LaRuCoSi<sub>2</sub> (lanthanum ruthenium cobalt silicide) [I-4m2, #119] / LDA / unit cell volume (Z = 2): 161.4 Å³ / volume per atom: 16.14 Å³
HfMoS<sub>2</sub>Te<sub>2</sub> [P-6m2, #187] / BEEF-vdW / cell volume: 152.5 Å³ / number of formula units Z: 1
NaPbIrH<sub>6</sub> (sodium lead iridium hydride) [P3m1, #156] / PBEsol / unit-cell volume (Z = 1): 101.0 Å³ / volume per atom: 11.23 Å³
BaMnF<sub>4</sub> (barium manganese fluoride) [Cmc2<sub>1</sub>, #36] / PBE0 / unit cell volume (24 atoms): 388.3 Å³
Ge<sub>2</sub>Sb<sub>4</sub>Te<sub>3</sub> [P-3m1, #164] / r2SCAN+D4 / volume of the unit cell (9 atoms): 282.6 Å³
B19 VPt [Pmma] / r2SCAN / unit-cell volume: 56.06 Å³ / number of atoms in the cell: 4 / volume per atom: 14.02 Å³
YNb3S6 [R32] / r2SCAN / unit cell volume (hexagonal axes): 604.2 Å³ / number of formula units Z: 3
NdNi4Al [Cmmm, #65] / r2SCAN / unit cell volume: 172.0 Å³ / number of formula units Z: 2
B1 YN / r2SCAN+rVV10 / cell volume V: 116.6 Å³ / number of formula units Z: 4
Y-Pd-Zn compound Y<sub>6</sub>Pd<sub>2</sub>Zn [Immm, #71] / PBEsol / unit cell volume (36 atoms): 901.1 Å³
Sr2YBiSe5 [P-1] / r2SCAN / volume of the unit cell (Z = 2): 567.5 Å³
(SCl<sub>3</sub>)(ICl<sub>4</sub>) [P1, #1] / HSE06+D3 / unit cell volume: 258.2 Å³ / number of formula units Z: 1 / volume per atom: 28.69 Å³
CdHF [F-43m, #216] / PET-MAD-S 1.6 (machine-learned potential) / cell volume: 148.5 Å³ / number of atoms in the cell: 12 / volume per atom: 12.38 Å³
In-Ti-Pt compound InTiPt<sub>6</sub> [P4/mmm, #123] / rev-vdW-DF2 / unit-cell volume: 126.3 Å³ / number of formula units Z: 1
rock-salt CdS / SCAN+rVV10 / cell volume (8 atoms): 160.3 Å³ / volume per atom: 20.03 Å³
In<sub>2</sub>CdMnCl<sub>6</sub> (indium cadmium manganese chloride) [R3, #146] / MACE-MPA-0 (machine-learned potential) (remark: doubtful: it relaxed to a cell whose proportions differ from the given one's by over 8%) / unit cell volume (hexagonal axes): 970.6 Å³ / number of atoms in the cell: 30